Computed values

compound, symmetry, case, functional, remark, result
m-ZrO2, -, Al dopant on a Zr site (AlZr), r²SCAN with HSE06 band edges, further charges may be stable, PL band width W(300 K) for electron capture by the 0 state 0.67 eV
BeAg2SiS4, I-4, antisite Si on the S sublattice (SiS), r²SCAN with HSE06 band edges, further charges may be stable, "PL FWHM (300 K, hole capture, initial charge -1) 0.28 eV"